DFT results

| Formula | Space group | Functional | Result |
|---|---|---|---|
| Fr₄NpO₅ | I4, no. 79 | r2SCAN+U | magnetisation 0.045 T |
| SrMnF₅ | C2/c, no. 15 | r2SCAN+U shifted to the HSE06 gap | refractive index at 589 nm (at 9° from c) 1.48; refractive index at 589 nm (along b) 1.54; refractive index at 589 nm (nearly perpendicular to the bc plane) 1.54 |